DFT results

At the r2SCAN+rVV10 level, Na$_{2}$S$_{3}$ [C2] shows a magnetic moment of 0.00 μB per formula unit.
At the r2SCAN level, Al$_{3}$Fe$_{4}$Mn [P4/mmm] shows a magnetic moment of 3.8 μB per formula unit.
At the r2SCAN level, Li$_{2}$B$_{3}$O$_{4}$N [Cmc2$_{1}$] shows a magnetic moment of 0.00 μB per formula unit.
At the r2SCAN level, ScAg$_{3}$GeO$_{5}$ [R$\bar{3}$m] shows a magnetic moment of 0.00 μB per formula unit.
At the r2SCAN level, Li$_{3}$H$_{5}$N$_{2}$ [P1] shows a magnetic moment of 0.00 μB per formula unit.
According to r2SCAN, Zn$_{2}$Au$_{2}$Ag [C2/m] has a magnetic moment of 0.00 μB per formula unit.
At the r2SCAN level, Co$_{2}$ZrLuSi$_{6}$ [Amm2] shows a magnetic moment of 0.00 μB per formula unit.
At the r2SCAN level, IrGd$_{2}$Ba$_{3}$O$_{9}$ [P$\bar{3}$m1] shows a magnetic moment of 11.00 μB per formula unit.
At the PBEsol level, L21 GaNi$_{2}$Sc shows a magnetic moment of 0.00 μB per formula unit.
At the r2SCAN level, GaFe$_{4}$Mn [P3m1] shows a magnetic moment of 12.41 μB per formula unit.
At the r2SCAN level, Rb2HgSnS4 [I-42m] shows a magnetic moment of 0.00 μB per formula unit.
According to r2SCAN+U, CaLuFeO4 [P4/nmm] has a magnetic moment of 0.00 μB per formula unit.
According to r2SCAN, Na$_{2}$Rb$_{3}$H$_{5}$ [Immm] has a magnetic moment of 0.00 μB per formula unit.
At the r2SCAN+U level, Rh$_{2}$TeO$_{6}$ [P4$_{2}$/mnm] shows a magnetic moment of 0.00 μB per formula unit.
According to r2SCAN, Pt$_{3}$VS$_{4}$Se$_{4}$ [Pm] (remark: another spin order may be lower) has a magnetic moment of 1.00 μB per formula unit.
At the HSE06 level, Ba2As2O7 [C2/c] shows a magnetic moment of 0.00 μB per formula unit.
At the r2SCAN+rVV10 level, Zn$_{4}$HgSe$_{5}$ [I$\bar{4}$] shows a magnetic moment of 0.00 μB per formula unit.
At the r2SCAN level, Ni$_{7}$Fe [P4/mmm] shows a magnetic moment of 7.95 μB per formula unit.
At the r2SCAN+U level, TaFeCa$_{2}$O$_{6}$ [R3] shows a magnetic moment of 0.00 μB per formula unit.
According to r2SCAN+U, tetragonal spinel V$_{2}$MnO$_{4}$ [I4$_{1}$/a] has a magnetic moment of 1.00 μB per formula unit.
At the HISS level, GaFe [P6/mmm] (remark: other calculations of this phase find no net moment) shows a magnetic moment of 2.53 μB per formula unit.
At the r2SCAN level, RhCaAs$_{2}$ [Pnma] shows a magnetic moment of 0.00 μB per formula unit.
According to r2SCAN, Co$_{2}$BiO$_{6}$ [P$\bar{3}$1m] (remark: the magnetic order is undecided) has a magnetic moment of 1.35 μB per formula unit.
According to r2SCAN, GaCo$_{2}$La$_{2}$ [P4/mbm] has a magnetic moment of 0.00 μB per formula unit.